DFT results

With HSE06, we obtain for the B_Si-B_Si associate in beta-trisilicon tetranitride (remark: the host may rearrange around B_Si–B_Si(+1)) a pairing energy ((B_Si–B_Si)⁺ from B_Si⁰ + B_Si⁰ + h⁺, positive = bound) of 1.68 eV. With r²SCAN, we obtain for Pd3Ag in Cmmm a net magnetization of 0.12 μB per atom. Calculations on monoclinic La2YSc in C2/m with r²SCAN yield a η_Q(La) of 0.67 and a η_Q(Y) of 0.01. With r²SCAN, we obtain for tetragonal Pt6AuIn in P4/mmm an unscreened intraband plasma energy of 5.74 eV, a lowest of the three principal unscreened plasma energies of 5.61 eV, an energy of the lowest-lying plasmon of 23.83 eV, a plasmonic figure of merit −ε′/ε″ at 633 nm of 0.44, a solar absorptivity of the opaque material of 29 % and a light transmittance τ_v of a 10 nm layer of 21 %. Calculations on rhombohedral Tl3U3VS8 in R-3m with r2SCAN+rVV10 yield a magnetic polarization J of 0.29 T and an electron spin polarisation at ε_F of 100 %. Calculations on Y8Ge3Te4S in R-3m with r2SCAN+rVV10 yield an unscreened intraband plasma energy of 3.27 eV, a lowest of the three principal unscreened plasma energies of 2.93 eV, an energy of the lowest-lying plasmon of 0.93 eV, a spectral width of the transmission window above the plasmon of 0.00 eV, a solar absorptivity of the opaque material of 63 % and a light transmittance τ_v of a 10 nm layer of 43 %. With r2SCAN+rVV10, we obtain for orthorhombic Ba2SiSe4 in Pnma an average volume per atom of 29.5 Å³/atom. With r2SCAN+rVV10, we obtain for AgPb2Br5 in C2/c a modulus of rigidity (G) of 11.1 GPa, an E of 30.1 GPa, a Poisson ratio of 0.36, a mass per unit volume of 6.62 g/cm^3, a bulk modulus (K) of 34.7 GPa and a universal anisotropy index A^U of 0.56. With r²SCAN, we obtain for monoclinic NaHSeO4 (sodium biselenate) in P2_1/c (absolute temperature 300 K) a single-grain lattice thermal conductivity κ_l (a axis, 100 nm grain) of 1.1 W/mK, a grain-interior phonon thermal conductivity parallel to b at 100 nm grain size of 1.2 W/mK and a single-grain lattice thermal conductivity κ_l (c axis, 100 nm grain) of 0.99 W/mK. Calculations on MgHfIr4Zn2 in P4/mmm with r²SCAN yield a modulus of rigidity (G) of 91.8 GPa, an E of 240 GPa, a Poisson ratio of 0.31, a mass per unit volume of 15.5 g/cm^3, a bulk modulus (K) of 210 GPa and a universal anisotropy index A^U of 0.43. Calculations on a V_Se center in tetragonal ordered Cd0.5Zn0.5Se in P-4m2 (growth conditions giving the lowest defect formation energy) with r2SCAN+rVV10 with HSE06 band edges (remark: further charges may be stable) yield a formation energy with the Fermi level at midgap of 1.48 eV. With r²SCAN, we obtain for rhombohedral BaPd2Ag in R-3m an unscreened intraband plasma energy of 5.12 eV, a lowest of the three principal unscreened plasma energies of 2.63 eV, an energy of the lowest-lying plasmon of 6.14 eV, a solar absorptivity of the opaque material of 48 %, a light transmittance τ_v of a 10 nm layer of 44 % and a hyperbolic bandwidth of 0.40 eV. With r²SCAN, we obtain for MgIrGa in I212121 a NN Ir–Ga separation of 2.53 Å and a NN Mg–Ir separation of 2.79 Å. Calculations on a W_Ti⁰ center in rhombohedral TiW2Mo4Al in R-3m (32-atom supercell, elemental reference states) with HSE06 (remark: doubtful: it includes the strain energy of another functional's geometry) yield a formation energy of -0.01 eV. Calculations on hexagonal Y6AlBi2 in P-62m with r2SCAN+rVV10 yield a bulk resistivity times mean free path along the axis where the product is largest of 64.4 ×10⁻¹⁶ Ω m² and a transport spin polarization of -5 %. With PET-OMAD-S (machine-learned potential), we obtain for monoclinic Nb4VCrC2N4 in Cm an average volume per atom of 10.1 Å³/atom. With rev-vdW-DF2, we obtain for orthorhombic VSe5 in Cmcm (↑↓↑↓ spin stacking of (001) planes) (remark: doubtful) a density of electronic states g(E) within roughly 0.4 eV on either side of the Fermi level of 0.311 states/eV per atom. Calculations on Na3In(PO4)2 in C2/m with r²SCAN yield a splitting of the top two valence bands of 0.31 eV. With HSE06, we obtain for a Bi_Se center in monoclinic Bi2Se3 (bismuth triselenide) in C2/m (4i position, fractional coordinates 0.43, 0, 0.14) a transition level ε(+/0) measured from the VBM of 0.84 eV and a donor ionization energy (+/0) of 0.00 eV. Calculations on Al5N3PAs in Imm2 (-0.5% biaxial strain in the (010) plane) with PET-OMat-S (machine-learned potential) yield a strain energy E_s of 0.367 meV atom⁻¹ and an average in-plane stress (tensile positive) of -0.820 GPa. Calculations on Cd2SeTe in R3m (-2% uniaxial strain along [0001]) with r2SCAN+rVV10 yield a calculated energy band gap of 0.66 eV. With r²SCAN, we obtain for PdCuAl3 in Cmc21 an electric field gradient (EFG) V_zz at palladium nuclei of 0.67 ×10²¹ V/m², a η_Q(Pd) of 0.87, a Pd quadrupolar coupling constant C_Q (absolute value) of 10.7 MHz, a highest-frequency Pd NQR line of 2.88 MHz, an electric field gradient (EFG) V_zz at copper nuclei of 0.73 ×10²¹ V/m² and a η_Q(Cu) of 0.21. Calculations on tetragonal ZrTiPd (1 0 0) in I4mm (film 7.9 angstroms in thickness) with PBEsol yield a vacuum work function of 3.85 eV. With r2SCAN+rVV10, we obtain for R-3m RbNdSe2(10-11) on P-4m2 InGaP2(100) [zincblende (110)] a work of separation (WoS) of 0.42 J/m2, a minimum interfacial distance of 2.65 Å and an interface dipole of -1.54 eV. With r2SCAN with spin–orbit coupling, we obtain for monoclinic BaAl2Ge2O8 in P2_1/c a r²SCAN bandgap including SOC of 4.78 eV. Calculations on CuAu-ordered Ga0.5Al0.5N in P-4m2 with a model fitted to full electron-phonon transport (PBEsol, on bands fitted to HSE06's) yield an n-type PF_max (averaged over directions, model fitted to full electron-phonon matrix elements) of 18 μW/(cm K²). Calculations on p-type conduction in tetragonal Cs3Mg2Cl7 in I4/mmm with HSE06 with spin–orbit coupling (remark: The holes are so heavy that they may hop rather than move in bands, which the calculation assumes) yield a S at carrier concentration 1e+18 cm⁻³ and T = 600 K of 822 μV/K, a S at carrier concentration 1e+19 cm⁻³ and T = 600 K of 624 μV/K, a S at carrier concentration 1e+20 cm⁻³ and T = 600 K of 425 μV/K and a S at carrier concentration 1e+21 cm⁻³ and T = 600 K of 225 μV/K. Calculations on orthorhombic Rb(HF)(H2PO4) in Pna2_1 with r²SCAN yield a powder SHG coefficient of 0.05 pm/V, a max. d_SHG (all polarizations parallel) of 0.07 pm/V and a Miller coefficient of 0.030 pm/V. With r2SCAN+rVV10, we obtain for rhombohedral W2As4S7 in R3 an average volume per atom of 23.9 Å³/atom. Calculations on Se vacancy in MgCdSe2 in P3m1 (site 1a at 0 0 0.63) with r2SCAN+rVV10 with HSE06 band edges yield a ZPL for capture of a valence-band hole (initial charge state +1) of 1.52 eV, an average phonon energy for hole capture in charge state +1 of 10 meV and a classical activation energy for non-radiative capture of a hole by the defect with charge +1 of 0.02 eV. Calculations on rhombohedral Ag6ZnF12 in R-3 with r²SCAN yield a d(log moment)/d(log volume) of 0.07 and a bulk modulus (K) of 67.3 GPa. Calculations on a Ge_i center in ilmenite-type magnesium metagermanate in R-3 with r2SCAN with HSE06 band edges (remark: further charges may be stable) yield an unpaired electron number in the q = +4 state of 0.00, an unpaired electron number in the q = +1 state of 1 and an unpaired electron number in the q = 0 state of 0.00.